Formula & Space group & Case & Theory & Result \\
\hline
ordered YP$_{0.75}$Sb$_{0.25}$ & Cmmm, no. 65 & - & PET-OMat-S (machine-learned potential) & lowest optical-branch frequency at the BZ center (negative for an imaginary mode) 91.54 1/cm \\
SnHgN$_{2}$ & I$\bar{4}$2d, no. 122 & - & PBEsol & lowest optical-branch frequency at the BZ center (negative for an imaginary mode) 56.62 1/cm \\
Ga$_{2}$Ag$_{2}$S$_{3}$Te & C2, no. 5 & -1.5% biaxial strain in the (001) plane & PBEsol & lowest optical-branch frequency at the BZ center (negative for an imaginary mode) 12.98 1/cm \\
Ru$_{2}$LaGe$_{2}$ & I4/mmm, no. 139 & - & r2SCAN & lowest optical-branch frequency at the BZ center (negative for an imaginary mode) 102.2 1/cm \\
Au$_{2}$BaP$_{2}$ & I4/mmm, no. 139 & - & r2SCAN & lowest optical-branch frequency at the BZ center (negative for an imaginary mode) -92.41 1/cm \\
HCl & P6$_{3}$mc, no. 186 & - & PBEsol & lowest optical-branch frequency at the BZ center (negative for an imaginary mode) -230.0 1/cm \\
Nb3WO8 & Pm-3m & +1.6% uniaxial strain along [111] & r2SCAN & lowest optical-branch frequency at the BZ center (negative for an imaginary mode) -173.3 1/cm \\
Ga$_{5}$RuLa & P4/mmm, no. 123 & - & PBEsol & lowest optical-branch frequency at the BZ center (negative for an imaginary mode) 70.75 1/cm; phonon-limited basal-plane resistivity at 300 K 20.78 uOhm cm; phonon-limited electrical resistivity ρ$_{c}$ at 300 K 23.58 uOhm cm; dimensionless electron–phonon coupling λ$_{el}$-ph 0.432; electron mean free path at 300 K 7.199 nm \\
PtRuP & F$\bar{4}$3m, no. 216 & - & PBEsol & lowest optical-branch frequency at the BZ center (negative for an imaginary mode) 217.3 1/cm; dimensionless electron–phonon coupling λ$_{el}$-ph 0.223; electron mean free path at 300 K 19.97 nm \\
Ni2AuZn & Cmmm & - & vdW-DF3-opt2 & lowest optical-branch frequency at the BZ center (negative for an imaginary mode) 57.17 1/cm \\
ordered Cs$_{0.2}$K$_{0.8}$Cl & Immm, no. 71 & - & r2SCAN & lowest optical-branch frequency at the BZ center (negative for an imaginary mode) 37.31 1/cm; mean electronic dielectric constant ε$_{∞}$ 2.269; isotropically averaged refractive index n(λ → ∞) 1.506 \\
W$_{2}$Ti$_{2}$N$_{3}$ & I4/mmm, no. 139 & - & PET-OMat-S (machine-learned potential) & lowest optical-branch frequency at the BZ center (negative for an imaginary mode) 76.03 1/cm \\
AlV$_{5}$ & Cmmm, no. 65 & - & HSE06 & lowest optical-branch frequency at the BZ center (negative for an imaginary mode) 160.1 1/cm \\
SnThLi$_{2}$Se$_{4}$ & P2/m, no. 10 & - & r2SCAN & lowest optical-branch frequency at the BZ center (negative for an imaginary mode) 21.04 1/cm \\
LuAcSe$_{3}$ & Cmcm, no. 63 & - & PBEsol & lowest optical-branch frequency at the BZ center (negative for an imaginary mode) 47.96 1/cm \\
Sc$_{2}$S & P$\bar{3}$m1, no. 164 & +3.6% uniaxial strain along [1-100], other dimensions held & PET-MAD-S 1.6 (machine-learned potential) & lowest optical-branch frequency at the BZ center (negative for an imaginary mode) 107.4 1/cm \\